Calculated properties

Calculations on the Sc-Cu-Al compound Sc2CuAl3 in P6_3/mmc, hexagonal with DFT-r2SCAN yield an ε1 at 633 nm of -2.3 and an ε2 at 633 nm of 19.
Calculations on the Eu-Tl compound EuTl3 in Pm-3m, cubic with DFT-r2SCAN yield an ε1 at 633 nm of -20 and an ε2 at 633 nm of 12.
With DFT-r2SCAN, we obtain for the Pd-Cu-Au compound Pd4Cu5Au in P4/mmm, tetragonal an ε1 at 633 nm of -9.5 and an ε2 at 633 nm of 18.
Calculations on the Sr-Rh-Zn-Ga compound Sr2Rh4ZnGa3 in P-4m2, tetragonal with DFT-r2SCAN yield an ε1 at 633 nm of -5.5 and an ε2 at 633 nm of 18.
With DFT-r2SCAN, we obtain for LaPtCuGa2 in P4/nmm an ε1 at 633 nm of -6.4 and an ε2 at 633 nm of 18.
Calculations on the Mg-Pd-Al compound Mg5Pd4Al in P4/mmm, tetragonal with DFT-r2SCAN yield an ε1 at 633 nm of -14 and an ε2 at 633 nm of 13.
Calculations on the Ca-Pd-Zn compound Ca4Pd3Zn in Pmm2, orthorhombic with DFT-r2SCAN yield an ε1 at 633 nm of -6.4 and an ε2 at 633 nm of 12.
With DFT-r2SCAN, we obtain for the Y-Rh-Ga-Bi compound Y2Rh5Ga2Bi in P4/mbm, tetragonal an ε1 at 633 nm of -0.41 and an ε2 at 633 nm of 19.
With DFT-r2SCAN, we obtain for the Ba-Pt-Zn compound Ba3Pt4Zn7 in C2/m, monoclinic an ε1 at 633 nm of -3.5 and an ε2 at 633 nm of 16.
With DFT-r2SCAN, we obtain for the Mg-In-Ga compound Mg5In2Ga5 in C2/m, monoclinic an ε1 at 633 nm of -35 and an ε2 at 633 nm of 30.
With DFT-r2SCAN, we obtain for La4ScMg in P4/mmm an ε1 at 633 nm of -10 and an ε2 at 633 nm of 21.
Calculations on the La-Ru-Rh-In compound La6RuRhIn2 in R-3, rhombohedral with DFT-r2SCAN yield an ε1 at 633 nm of -3.8 and an ε2 at 633 nm of 22.
With DFT-r2SCAN, we obtain for the Zr-Zn-In compound ZrZnIn in Cmmm, orthorhombic an ε1 at 633 nm of 3.8 and an ε2 at 633 nm of 15.
With DFT-r2SCAN, we obtain for scandium copper germanide (ScCuGe) in P-62m, hexagonal an ε1 at 633 nm of 7.5 and an ε2 at 633 nm of 20.
With DFT-r2SCAN, we obtain for strontium platinum gallium silicide (Sr2Pt3GaSi4) in P-4m2, tetragonal an ε1 at 633 nm of -6.3 and an ε2 at 633 nm of 12.
Calculations on RhPdGa in I4mm with DFT-r2SCAN yield an ε1 at 633 nm of -10 and an ε2 at 633 nm of 20.
Calculations on the La-Ag-Al compound La3AgAl3 in C2/m, monoclinic with DFT-r2SCAN yield an ε1 at 633 nm of -3.5 and an ε2 at 633 nm of 23.
With DFT-r2SCAN, we obtain for protactinium cobalt phosphide (PaCo3P) in I4mm, tetragonal an ε1 at 633 nm of 9.9 and an ε2 at 633 nm of 33.
Calculations on the Nb-V-Ir compound NbVIr6 in P-6m2, hexagonal with DFT-r2SCAN yield an ε1 at 633 nm of 14 and an ε2 at 633 nm of 45.
With DFT-r2SCAN, we obtain for the V-Mo-Fe compound V5MoFe4 in P4/mmm, tetragonal an ε1 at 633 nm of 4.9 and an ε2 at 633 nm of 24.
With DFT-r2SCAN, we obtain for the Pd-Ag-Zn compound PdAgZn4 in F-43m, cubic an ε1 at 633 nm of -1.7 and an ε2 at 633 nm of 19.
With DFT-r2SCAN, we obtain for Ti2Pd3 in Cmcm an ε1 at 633 nm of 9.1 and an ε2 at 633 nm of 17.
Calculations on magnesium titanium sulfide (MgTi3S6) in P-3m1, trigonal with r2SCAN+rVV10 yield an ε1 at 633 nm of 9.8 and an ε2 at 633 nm of 5.1.
Calculations on strontium bismuth antimonide (SrBiSb2) in P4/mmm, tetragonal with r2SCAN+rVV10 yield an ε1 at 633 nm of -23 and an ε2 at 633 nm of 16.